DFT results

amorphous GeAsSe (atomic ratio Ge:As:Se = 27:38:35) by r²SCAN+rVV10 (remark: a learned potential made the glass) → ρ 4.663 g/cm³, Young's modulus (Y) 26.276 GPa, mean number of nearest neighbours 2.907, mean bond length 2.446 Å, formation energy relative to the pure elements -0.048 eV/atom
K2Hg2NiBr8 in P-1 by r²SCAN+U+rVV10 → mass density 5.03 g/cm³
Fe9(OH)27·5H2O in P1 by r²SCAN+U+rVV10 → mass density 2.82 g/cm³, E_compound − E_competing phases 46 meV per atom
dolomite-type barium titanium borate in R-3 by r²SCAN+rVV10 → mass density 4.24 g/cm³, E_compound − E_competing phases 8 meV per atom, crystal binding energy relative to isolated atoms 6.78 eV/atom
Na6Fe(SO4)4 in P2_1/c by r²SCAN+rVV10 → mass density 2.95 g/cm³, E_compound − E_competing phases 5 meV per atom, crystal binding energy relative to isolated atoms 4.48 eV/atom
Zr63Cu in Im-3m by r²SCAN → mass density 6.55 g/cm³, E_compound − E_competing phases 105 meV per atom, crystal binding energy relative to isolated atoms 5.56 eV/atom, Fermi-level density of states 1.42 per eV per atom
K3Sr16Sm5Sb2S22 in Cm by r²SCAN+rVV10 → mass density 4.05 g/cm³, E_compound − E_competing phases 34 meV per atom
CuCoAuSe3 in C2/m by r²SCAN+rVV10 → mass density 7.69 g/cm³, E_compound − E_competing phases 113 meV per atom, crystal binding energy relative to isolated atoms 3.66 eV/atom, Fermi-level density of states 0.28 per eV per atom
ScZrZnGa3Al10 in P4mm by r²SCAN → mass density 4.30 g/cm³, E_compound − E_competing phases 29 meV per atom, crystal binding energy relative to isolated atoms 3.71 eV/atom, Fermi-level density of states 0.33 per eV per atom
CaSbAs in Cmcm by r²SCAN+rVV10 → mass density 5.14 g/cm³
LaI2F in P6_3/mmc by r²SCAN+rVV10 → mass density 5.49 g/cm³, E_compound − E_competing phases -12 meV per atom, crystal binding energy relative to isolated atoms 4.73 eV/atom
LiRh2Ga in Fm-3m by PBEsol → mass density 9.30 g/cm³, E_compound − E_competing phases 17 meV per atom, Fermi-level density of states 0.73 per eV per atom
K2AgAlSb2 in Ibam by r²SCAN → mass density 4.23 g/cm³, E_compound − E_competing phases 0 meV per atom, crystal binding energy relative to isolated atoms 2.68 eV/atom
Na2BiNbO6 in R3 by r²SCAN → mass density 5.94 g/cm³, E_compound − E_competing phases 40 meV per atom, crystal binding energy relative to isolated atoms 4.76 eV/atom
Sc9CO8 in I4/mmm by PBEsol → mass density 4.60 g/cm³, E_compound − E_competing phases 10 meV per atom, Fermi-level density of states 0.32 per eV per atom
Co2IrBi in Pmmn by r²SCAN+rVV10 → mass density 12.37 g/cm³, E_compound − E_competing phases 152 meV per atom, crystal binding energy relative to isolated atoms 4.90 eV/atom, Fermi-level density of states 0.73 per eV per atom
amorphous Y–Hf–Si–La–O (16.6 at.% Y, 7.8 at.% Hf, 7.4 at.% Si, 5.2 at.% La and 63 at.% O) by r²SCAN+rVV10 (remark: a learned potential made the glass) → ρ 5.765 g/cm³, Young's modulus (Y) 101.700 GPa, mean number of nearest neighbours around a cation 5.942, mean bond length 2.204 Å, formation energy relative to the pure elements -3.654 eV/atom
YScMnNiIr in Pmn2_1 by r²SCAN → mass density 8.02 g/cm³, E_compound − E_competing phases 30 meV per atom, crystal binding energy relative to isolated atoms 5.23 eV/atom, Fermi-level density of states 0.48 per eV per atom
PbLa10S16 in P-4 by r²SCAN → mass density 5.18 g/cm³, E_compound − E_competing phases 15 meV per atom, crystal binding energy relative to isolated atoms 5.68 eV/atom
KBiTi2O6 in Amm2 by r²SCAN → mass density 5.92 g/cm³, crystal binding energy relative to isolated atoms 5.62 eV/atom; vs experiment: K0.5Bi0.5TiO3 (alloy, tetragonal, P4mm): density 5.77 g/cm³ (ceramic, 298 K, X-ray density, powder XRD Rietveld)
amorphous Hf–Si–Al–O–N (28.6 at.% Hf, 7.4 at.% Si, 2.7 at.% Al, 31.9 at.% O and 29.4 at.% N) by r²SCAN+rVV10 (remark: a learned potential made the glass) → ρ 8.36 g/cm³
Cu16Ta9Nb6WO48 in C2 by r²SCAN → mass density 6.26 g/cm³, E_compound − E_competing phases 61 meV per atom, crystal binding energy relative to isolated atoms 6.14 eV/atom
Bi4Po2S in R-3m by optB86b-vdW → mass density 9.10 g/cm³, E_compound − E_competing phases 7 meV per atom, Fermi-level density of states 0.02 per eV per atom
ScAl4Bi4 in Pm, no spin by r²SCAN+rVV10 → mass density 7.14 g/cm³, crystal binding energy relative to isolated atoms 3.43 eV/atom, Fermi-level density of states 0.287 per eV per atom